DFT results

crystal & space group & method & result \\
\hline
Bi4Mn2Fe2O11 & P1 & r²SCAN & unit-cell volume 257.6 Å³; number of formula units Z 1 \\
Y2Ga2AlBAs6 & C2 & GGA-PBEsol & unit-cell volume (Z = 2) 575.7 Å³ \\
PtRuNi$_2$Si$_4$ & Pm, #6 & GGA-PBEsol & unit-cell volume (8 atoms) 104.8 Å³; volume per atom 13.11 Å³ \\
Mg$_3$LaHf$_2$ & P4/mmm, #123 & SevenNet-l3i5 (machine-learned potential) & unit-cell volume (Z = 1) 145.6 Å³ \\
Pd$_2$AuNiSn$_4$ & P$\bar{3}$m1, #164 & r²SCAN & unit-cell volume 159.4 Å³; number of atoms in the cell 8 \\
Ga$_3$AsSb$_2$ & P3m1, #156 & SevenNet-0 (machine-learned potential) & unit-cell volume 167.1 Å³; number of formula units Z 1 \\
AgMo$_2$O$_6$ & P4/mmm, #123 & r²SCAN & unit-cell volume (Z = 1) 113.0 Å³ \\
Sn4SbAs2 & I-42m & r²SCAN+D3(BJ) & unit-cell volume 417.0 Å³; number of atoms in the cell 14 \\
Fe$_2$NiSi & P4/mmm, #123 & r²SCAN & unit-cell volume (Z = 1) 44.80 Å³ \\
tetragonal SrSnO3 & I4/mcm & MACE-MPA-0 (machine-learned potential) & unit-cell volume (Z = 4) 274.3 Å³ \\
Tl$_2$SbF$_7$ & P$\bar{1}$, #2 & r²SCAN & unit-cell volume 363.8 Å³; number of formula units Z 2; volume per atom 18.19 Å³ \\
NaTi$_2$TaN$_4$ & P6$_3$/mmc, #194 & r²SCAN & unit-cell volume (Z = 2) 168.3 Å³ \\
SnSi2Ge3 & I-4m2 & SevenNet-0 (machine-learned potential) & unit-cell volume (12 atoms) 289.2 Å³ \\
BaMgSbH & P4/nmm, #129 & SOGGA & unit-cell volume 191.4 Å³; number of formula units Z 2 \\
RuC$_2$O$_2$I$_2$ & P$\bar{1}$, #2 & r²SCAN+rVV10 & unit-cell volume 320.7 Å³; number of formula units Z 2; volume per atom 22.91 Å³ \\
zinc-blende mercuric telluride & - & Stillinger-Weber (force field) & unit-cell volume 269.6 Å³; number of atoms in the cell 8 \\
thorutite (thorium titanate) & - & HSE & unit-cell volume 230.2 Å³; number of formula units Z 2; volume per atom 12.79 Å³ \\
magnesium orthostannate & Imma, #74 & GGA-PBEsol & unit-cell volume (Z = 8) 642.1 Å³; volume per atom 11.47 Å³ \\
Sn2Se3 & R-3m & r²SCAN+rVV10 & unit-cell volume (hexagonal axes, Z = 3) 390.0 Å³ \\
Pb & Fm-3m & PET-OMat-S (machine-learned potential) & unit-cell volume (4 atoms) 130.0 Å³; volume per atom 32.50 Å³ \\
RbTlFeBr$_4$ & P2$_1$, #4 & r²SCAN+U+rVV10 & unit-cell volume (Z = 2) 469.0 Å³ \\
Ca2PtSnO6 & P21/c & r²SCAN & unit-cell volume 239.6 Å³; number of formula units Z 2; volume per atom 11.98 Å³ \\
Al8N4P2SbAs & Pm & r²SCAN & unit-cell volume 247.8 Å³; number of formula units Z 1 \\
TaGeSi & P3$_2$12, #153 & PET-OMat-S (machine-learned potential) & unit-cell volume (9 atoms) 140.1 Å³ \\